Computed values

Fr2AgSbBr6 [Fm-3m] by r2SCAN+rVV10 → highest Br NQR frequency 115 MHz
Sr2K3TlO4 [Cm] by r2SCAN+D3(BJ) → static dielectric constant κ 11.3
quartz-type BPO4 [P3121] by DFT (r2SCAN) (remark: signs depend on the cell's orientation) → ionic contribution to the electro-optic coefficient r$_{11}$ -0.06 pm/V, ionic contribution to the electro-optic coefficient r$_{41}$ -0.08 pm/V
Ag$_3$NO$_3$Se [R3c], (11$\bar{2}$0) slab by DFT (r2SCAN) → surface formation energy 0.48 J/m2
ordered PtSe$_{1.4}$S$_{0.2}$Te$_{0.4}$ [P$\bar{1}$], widely separated impurity pair by DFT (r2SCAN) → average DOS within approximately ±0.4 eV of the Fermi level 0.235 states/eV per atom
AgCa$_2$Sn$_8$ [P4/mmm] by DFT (r2SCAN) → R(450 nm) 76 %, R(550 nm) 80 %, R(633 nm) 81 %, R(650 nm) 81 %
Ba$_4$S$_6$U [R$\bar{3}$c] by r2SCAN+rVV10 shifted to the HSE06 gap → refractive index in the long-wavelength limit 2.15, ε$_{inf}$ 4.61, n(589 nm) 2.23, static electronic birefringence 0.042, birefringence value (Δn) at λ = 589 nm 0.058, V-number 17
tetradymite-type SSb$_2$Te$_2$, temperature: 600, bands: hse06, carriers: electrons, doping: 19 by AMSET without the carriers' screening of phonons (r2SCAN's bands fitted to HSE06's, with spin-orbit coupling) → relative contribution of polar optical phonons to electron scattering in the pure crystal at 600 K 94 %, inverse electron lifetime due to polar phonons in the impurity-free crystal at 600 K 61.8 per ps, thermoelectric power from AMSET for 10¹⁹ electrons/cm³ at 600 K -145 μV K⁻¹